| Formula | Symmetry | System | Functional | Remark | Result | lab value |
|---|---|---|---|---|---|---|
| orthorhombic H5NCl2 | Imm2, No. 44 | [010], [001] shear strain component = +3.6% | HSE06+BSE | - | binding energy of the first direct exciton 1.193 eV; energy of the lowest optically active exciton 5.679 eV; n(589 nm) with excitonic effects 1.686 | - |
| orthorhombic CsYLuF7 | Amm2, No. 38 | - | HSE06+BSE | doubtful | binding energy of the first direct exciton 3.937 eV; energy of the lowest optically active exciton 5.497 eV; n(589 nm) with excitonic effects 1.574 | - |
| tetragonal YLuPSbO8 | I-4m2, No. 119 | - | HSE06+BSE | doubtful | binding energy of the first direct exciton 0.896 eV; energy of the lowest optically active exciton 4.091 eV; n(589 nm) with excitonic effects 1.877 | - |
| rhombohedral KNCO | R3m, No. 160 | - | G0W0+BSE | - | binding energy of the first direct exciton 2.470 eV; energy of the lowest optically active exciton 5.694 eV; n(589 nm) with excitonic effects 1.454 | - |
| ferroelectric LiNbO3 | - | - | G0W0+BSE | - | binding energy of the first direct exciton 0.863 eV; energy of the lowest optically active exciton 4.628 eV; n(589 nm) with excitonic effects 2.280 | refractive index = 2.2 (at 1060 nm, 298 K) |
| cubic CH4 | I-43m, No. 217 | P = 0.5 GPa | HSE06+BSE | - | binding energy of the first direct exciton 1.815 eV; energy of the lowest optically active exciton 7.776 eV; n(589 nm) with excitonic effects 1.555 | - |
| RbLiSnCl6 | P312 | +0.8% biaxial strain in the (0001) plane | HSE06+BSE | - | binding energy of the first direct exciton 2.028 eV; energy of the lowest optically active exciton 3.045 eV | - |
| rhombohedral TlPF6 | R-3m, No. 166 | - | G0W0+BSE | - | binding energy of the first direct exciton 1.476 eV; energy of the lowest optically active exciton 8.142 eV; n(589 nm) with excitonic effects 1.520 | - |